LuCuS2 (P3m1) was studied in DFT-LDA, where its theoretical min. direct gap equals 1.876 eV.
Li2VO2 (P-3m1) was studied in r²SCAN, where its D_calc equals 3.73 g/cm³, its decomposition energy ΔE_d (compound minus competing phases) equals 100 meV per atom and its atomization energy per atom equals 4.77 eV/atom.
NaYTiO4 (P-421m) (temperature: 300) was studied in Boltzmann equation in r2SCAN, where its lattice thermal conductivity (κ_xx + κ_yy + κ_zz)/3 at 300 K (r2SCAN, BTE) equals 2.47 W/(m K), its r2SCAN phonon thermal conductivity κ_ph in the direction of poorest heat conduction at 300 K equals 1.52 W/(m K), its ratio of the largest to the smallest principal lattice thermal conductivity at 300 K calculated with r2SCAN equals 1.9, its average frequency-normalised phonon broadening at 300 K at the r2SCAN level equals 5.3 % and its fractional contribution of intermode tunnelling to κ_ph at T = 300 K from the phonon Boltzmann equation in r2SCAN equals 32 %.
ordered HfTa0.5Nb0.5C2 (P4/mmm) was studied in GGA-PBE, where its formation energy from the elements equals -0.83 eV/atom.